Calculated properties

Within PBEsol, a neutral O vacancy (site 5 of 5) in ZnMnSiO5 [P-1] (32-atom cell) (remark: not the ground state) is found to have a net spin magnetisation per cell of 14 μ_B and a highest spin moment of any atom of 3.230 μ_B.
The neutral point defect N_i in trigonal HfLi2F6 [P-31m] (27-atom simulation cell) was studied in HSE06 (remark: doubtful: a missing or small moment may come from starting with too little spin, or none), where its net spin magnetisation per cell equals 1 μ_B and its highest spin moment of any atom equals 0.484 μ_B.
Within r²SCAN, the point defect Ge_W in tetragonal WBaO4 (substitution level 1/4) is found to have a net spin magnetisation per cell of 2 μ_B and a highest spin moment of any atom of 0.561 μ_B.
Within r²SCAN, the point defect Cd_La in monoclinic W3La2O12 [C2/c] (substitution level 1/4) (remark: doubtful: the cell isn't fully relaxed) is found to have a net spin magnetisation per cell of 1 μ_B and a highest spin moment of any atom of 0.504 μ_B.